First-principles data

NaHgAs [#57] / HSE06 / calculated least direct gap: 1.84 eV / calculated band gap with spin-orbit coupling: 1.60 eV
RhPdCuGa [#216] / PBEsol / shear modulus: 77 GPa / Young's modulus: 205 GPa
AgAu3 [Pmmn] / r2SCAN / magnetic moment: 0.00 μB/atom
Li10Hg2S7 [Fmm2] / r2SCAN / formation energy: -1.23 eV/atom
bismuth metasilicate (Bi2SiO5) [#2] / HSE06 / calculated least direct gap: 4.24 eV
TaNbAl2 [Fm-3m], on the lattice of TaNbMo2 / PBEsol / density of states within about 0.2 eV of the Fermi level: 1.023 states/eV per atom / mean Fermi velocity: 4.097 10⁵ m/s / Drude plasma energy (mean over directions): 5.958 eV / resistivity times mean free path, ρλ (mean over directions): 6.996 10⁻¹⁶ Ω m²
KCdGaS3 [#17] / r2SCAN / magnetic moment: 0.00 μB/atom
K2AgCoF6 [#148] / HSE06 / calculated band gap: 3.67 eV